Task: estimate the r2SCAN+rVV10 result for Ge3TeSe2 (P3m1) (at 600 K).
Answer: Λ_median of heat-carrying phonons 3.7 nm, median group velocity v_g of the heat carriers 1.7 km s⁻¹ and median lifetime of heat-carrying phonons 2.1 ps

Task: estimate the DFT (r2SCAN) result for ZnWN2 (P63mc) (at 300 K).
Answer: Λ_median of heat-carrying phonons 45 nm, median group velocity v_g of the heat carriers 3.3 km s⁻¹ and median lifetime of heat-carrying phonons 12 ps

Q: What does DFT (r2SCAN) give for YAlGeO5 (#55) (evaluated at temperature T = 600 K)?
A: The Λ_median of heat-carrying phonons is 21 nm, the median group velocity v_g of the heat carriers is 4.0 km s⁻¹ and the median lifetime of heat-carrying phonons is 4.8 ps.

Task: estimate the r2SCAN+rVV10 result for SiAsSe3 (R-3) (at 300 K).
Answer: Λ_median of heat-carrying phonons 25 nm, median group velocity v_g of the heat carriers 2.1 km s⁻¹ and median lifetime of heat-carrying phonons 9.4 ps

Task: estimate the DFT (r2SCAN) result for NbSn2 (Fddd) (at 300 K).
Answer: Λ_median of heat-carrying phonons 37 nm, median group velocity v_g of the heat carriers 2.3 km s⁻¹ and median lifetime of heat-carrying phonons 15 ps

Q: What does DFT (r2SCAN) give for parawollastonite (CaSiO3) (evaluated at temperature T = 600 K)?
A: The Λ_median of heat-carrying phonons is 16 nm, the median group velocity v_g of the heat carriers is 3.8 km s⁻¹ and the median lifetime of heat-carrying phonons is 4.0 ps.

Task: estimate the DFT (r2SCAN) result for CdAu2F8 (#124) (evaluated at temperature T = 300 K).
Answer: Λ_median of heat-carrying phonons 16 nm, median group velocity v_g of the heat carriers 1.5 km s⁻¹ and median lifetime of heat-carrying phonons 11 ps

Q: What does DFT (r2SCAN) give for Gd2TiO5 (P21/c) (at 600 K)?
A: The Λ_median of heat-carrying phonons is 16 nm, the median group velocity v_g of the heat carriers is 2.7 km s⁻¹ and the median lifetime of heat-carrying phonons is 5.3 ps.

Task: estimate the DFT (r2SCAN) result for Pd2ZrO6 (P-31m) (at 600 K).
Answer: Λ_median of heat-carrying phonons 30 nm, median group velocity v_g of the heat carriers 3.3 km s⁻¹ and median lifetime of heat-carrying phonons 7.1 ps

Task: estimate the DFT (r2SCAN) result for BaBe2(BO3)2 (#70) (evaluated at temperature T = 300 K).
Answer: Λ_median of heat-carrying phonons 7.8 nm, median group velocity v_g of the heat carriers 2.8 km s⁻¹ and median lifetime of heat-carrying phonons 3.4 ps